Task: estimate the r2SCAN result for ZrPt2Zn2 (I4/mmm).
Answer: EFG tensor eigenvalue Vzz for Zr 12.0 ×10²¹ V/m², Zr quadrupolar asymmetry parameter ηQ 0.00, magnitude of CQ(Zr) 51.0 MHz, maximum zirconium nuclear quadrupole resonance (NQR) frequency 15.3 MHz, EFG tensor eigenvalue Vzz for Zn -3.34 ×10²¹ V/m² and Zn quadrupolar asymmetry parameter ηQ 0.00

Task: estimate the r2SCAN result for Ba2PdPt3Zn4 (P-4m2).
Answer: EFG tensor eigenvalue Vzz for Ba 2.08 ×10²¹ V/m², Ba quadrupolar asymmetry parameter ηQ 0.96, magnitude of CQ(Ba) 11.9 MHz, maximum barium nuclear quadrupole resonance (NQR) frequency 6.79 MHz, EFG tensor eigenvalue Vzz for Pd 11.2 ×10²¹ V/m² and Pd quadrupolar asymmetry parameter ηQ 0.00

Task: estimate the r2SCAN result for LaRhAuAl2 (P4/nmm).
Answer: EFG tensor eigenvalue Vzz for La 0.96 ×10²¹ V/m², La quadrupolar asymmetry parameter ηQ 0.00, magnitude of CQ(La) 4.77 MHz, maximum lanthanum nuclear quadrupole resonance (NQR) frequency 1.02 MHz, EFG tensor eigenvalue Vzz for Rh 8.25 ×10²¹ V/m² and Rh quadrupolar asymmetry parameter ηQ 0.00

Q: What does r²SCAN+rVV10 give for La2AgInSe5 (Cmc2_1)?
A: The EFG tensor eigenvalue Vzz for Ag is -2.66 ×10²¹ V/m², the Ag quadrupolar asymmetry parameter ηQ is 0.71, the EFG tensor eigenvalue Vzz for In is 3.45 ×10²¹ V/m², the In quadrupolar asymmetry parameter ηQ is 0.60, the magnitude of CQ(In) is 64.5 MHz and the maximum indium nuclear quadrupole resonance (NQR) frequency is 10.4 MHz.

Task: estimate the r²SCAN+rVV10 result for Tl2CaPaS4 (P2/m).
Answer: EFG tensor eigenvalue Vzz for Ca 1.10 ×10²¹ V/m², Ca quadrupolar asymmetry parameter ηQ 0.28, magnitude of CQ(Ca) 1.09 MHz and maximum calcium nuclear quadrupole resonance (NQR) frequency 0.231 MHz

Q: What does r2SCAN give for NiCu (Cmmm)?
A: The EFG tensor eigenvalue Vzz for Ni is -5.00 ×10²¹ V/m², the Ni quadrupolar asymmetry parameter ηQ is 0.22, the magnitude of CQ(Ni) is 19.6 MHz, the maximum nickel nuclear quadrupole resonance (NQR) frequency is 9.87 MHz, the EFG tensor eigenvalue Vzz for Cu is 0.39 ×10²¹ V/m² and the Cu quadrupolar asymmetry parameter ηQ is 0.05.

Task: estimate the r2SCAN result for La2MgZrO (P4/mmm).
Answer: EFG tensor eigenvalue Vzz for La 6.27 ×10²¹ V/m², La quadrupolar asymmetry parameter ηQ 0.02, magnitude of CQ(La) 31.2 MHz, maximum lanthanum nuclear quadrupole resonance (NQR) frequency 6.69 MHz, EFG tensor eigenvalue Vzz for Mg 0.47 ×10²¹ V/m² and Mg quadrupolar asymmetry parameter ηQ 0.00

Q: What does r2SCAN give for BaRu4Ge4 (I4/m)?
A: The EFG tensor eigenvalue Vzz for Ba is 11.1 ×10²¹ V/m², the Ba quadrupolar asymmetry parameter ηQ is 0.00, the magnitude of CQ(Ba) is 63.5 MHz, the maximum barium nuclear quadrupole resonance (NQR) frequency is 31.7 MHz, the EFG tensor eigenvalue Vzz for Ru is 5.82 ×10²¹ V/m² and the Ru quadrupolar asymmetry parameter ηQ is 0.12.

Task: estimate the r2SCAN result for Sr2Co3RuGe4 (P-4m2).
Answer: EFG tensor eigenvalue Vzz for Sr -4.95 ×10²¹ V/m², Sr quadrupolar asymmetry parameter ηQ 0.11, magnitude of CQ(Sr) 36.5 MHz, maximum strontium nuclear quadrupole resonance (NQR) frequency 6.08 MHz, EFG tensor eigenvalue Vzz for Ru 3.19 ×10²¹ V/m² and Ru quadrupolar asymmetry parameter ηQ 0.07

Task: estimate the r2SCAN result for Nb2GaAl (P2_1/m).
Answer: EFG tensor eigenvalue Vzz for Ga 2.12 ×10²¹ V/m², Ga quadrupolar asymmetry parameter ηQ 0.15, magnitude of CQ(Ga) 8.77 MHz, maximum gallium nuclear quadrupole resonance (NQR) frequency 4.40 MHz, EFG tensor eigenvalue Vzz for Al -0.63 ×10²¹ V/m² and Al quadrupolar asymmetry parameter ηQ 0.53

Q: What does r²SCAN+rVV10 give for CaSbTe2F (P4/nmm)?
A: The EFG tensor eigenvalue Vzz for Ca is 1.89 ×10²¹ V/m², the Ca quadrupolar asymmetry parameter ηQ is 0.00, the magnitude of CQ(Ca) is 1.86 MHz, the maximum calcium nuclear quadrupole resonance (NQR) frequency is 0.399 MHz, the EFG tensor eigenvalue Vzz for F is -1.52 ×10²¹ V/m² and the F quadrupolar asymmetry parameter ηQ is 0.00.

Task: estimate the r2SCAN result for Ni5PtZn2 (Cmmm).
Answer: EFG tensor eigenvalue Vzz for Zn 1.14 ×10²¹ V/m², Zn quadrupolar asymmetry parameter ηQ 0.26, magnitude of CQ(Zn) 3.35 MHz and maximum zinc nuclear quadrupole resonance (NQR) frequency 0.993 MHz

Q: What does r2SCAN give for Ba2AgAuZn (P2_1/m)?
A: The EFG tensor eigenvalue Vzz for Ag is 7.13 ×10²¹ V/m², the EFG tensor eigenvalue Vzz for Zn is 2.01 ×10²¹ V/m², the Zn quadrupolar asymmetry parameter ηQ is 0.00, the magnitude of CQ(Zn) is 5.94 MHz and the maximum zinc nuclear quadrupole resonance (NQR) frequency is 1.78 MHz.

Q: What does r2SCAN give for CrNi2Ir (Pmm2)?
A: The EFG tensor eigenvalue Vzz for Cr is 3.08 ×10²¹ V/m², the Cr quadrupolar asymmetry parameter ηQ is 0.47, the magnitude of CQ(Cr) is 11.2 MHz and the maximum chromium nuclear quadrupole resonance (NQR) frequency is 5.79 MHz.

Task: estimate the r2SCAN result for LaPd5Ag2 (I4/mmm).
Answer: EFG tensor eigenvalue Vzz for La 1.23 ×10²¹ V/m², La quadrupolar asymmetry parameter ηQ 0.00, magnitude of CQ(La) 6.15 MHz, maximum lanthanum nuclear quadrupole resonance (NQR) frequency 1.32 MHz, EFG tensor eigenvalue Vzz for Ag -1.22 ×10²¹ V/m² and Ag quadrupolar asymmetry parameter ηQ 0.00

Task: estimate the r2SCAN result for LaNiPd (Immm).
Answer: EFG tensor eigenvalue Vzz for La -4.44 ×10²¹ V/m², La quadrupolar asymmetry parameter ηQ 0.01, magnitude of CQ(La) 22.1 MHz, maximum lanthanum nuclear quadrupole resonance (NQR) frequency 4.74 MHz, EFG tensor eigenvalue Vzz for Ni -1.11 ×10²¹ V/m² and Ni quadrupolar asymmetry parameter ηQ 0.19

Q: What does r2SCAN give for LiZnAsO4·H2O (Pna2_1)?
A: The EFG tensor eigenvalue Vzz for Li is -0.059 ×10²¹ V/m², the Li quadrupolar asymmetry parameter ηQ is 0.22, the magnitude of CQ(Li) is 0.057 MHz, the maximum lithium nuclear quadrupole resonance (NQR) frequency is 0.029 MHz, the EFG tensor eigenvalue Vzz for Zn is -2.46 ×10²¹ V/m² and the Zn quadrupolar asymmetry parameter ηQ is 0.21.

Q: What does r2SCAN give for Pd2PtZn8 (C2/m)?
A: The EFG tensor eigenvalue Vzz for Pd is -1.40 ×10²¹ V/m², the magnitude of CQ(Pd) is 22.3 MHz and the maximum palladium nuclear quadrupole resonance (NQR) frequency is 6.65 MHz.

Q: What does r2SCAN give for ScZrPd14 (P4/mmm)?
A: The EFG tensor eigenvalue Vzz for Sc is -0.39 ×10²¹ V/m², the Sc quadrupolar asymmetry parameter ηQ is 0.00, the magnitude of CQ(Sc) is 2.05 MHz, the maximum scandium nuclear quadrupole resonance (NQR) frequency is 0.440 MHz, the EFG tensor eigenvalue Vzz for Zr is -1.37 ×10²¹ V/m² and the Zr quadrupolar asymmetry parameter ηQ is 0.00.

Task: estimate the r2SCAN result for CoIr (Pmmn).
Answer: EFG tensor eigenvalue Vzz for Co -0.93 ×10²¹ V/m², magnitude of CQ(Co) 9.46 MHz and maximum cobalt nuclear quadrupole resonance (NQR) frequency 2.03 MHz

Task: estimate the r²SCAN+U result for SnTaV2O8 (Cmmm).
Answer: EFG tensor eigenvalue Vzz for V -8.02 ×10²¹ V/m², V quadrupolar asymmetry parameter ηQ 0.62, magnitude of CQ(V) 10.1 MHz and maximum vanadium nuclear quadrupole resonance (NQR) frequency 2.08 MHz

Task: estimate the r2SCAN result for SrNb2Ir2 (I4/mmm).
Answer: EFG tensor eigenvalue Vzz for Sr 3.81 ×10²¹ V/m², Sr quadrupolar asymmetry parameter ηQ 0.00, magnitude of CQ(Sr) 28.1 MHz, maximum strontium nuclear quadrupole resonance (NQR) frequency 4.69 MHz, EFG tensor eigenvalue Vzz for Nb 11.4 ×10²¹ V/m² and Nb quadrupolar asymmetry parameter ηQ 0.00

Task: estimate the r2SCAN result for Ba2AgIn3Sn4 (P-4m2).
Answer: EFG tensor eigenvalue Vzz for Ba -1.84 ×10²¹ V/m², Ba quadrupolar asymmetry parameter ηQ 0.51, magnitude of CQ(Ba) 10.5 MHz, maximum barium nuclear quadrupole resonance (NQR) frequency 5.47 MHz, EFG tensor eigenvalue Vzz for Ag -2.00 ×10²¹ V/m² and Ag quadrupolar asymmetry parameter ηQ 0.00

Task: estimate the r²SCAN+rVV10 result for K2OsBr6 (I4/mmm).
Answer: EFG tensor eigenvalue Vzz for K -0.33 ×10²¹ V/m², K quadrupolar asymmetry parameter ηQ 0.00, magnitude of CQ(K) 0.478 MHz and maximum potassium nuclear quadrupole resonance (NQR) frequency 0.239 MHz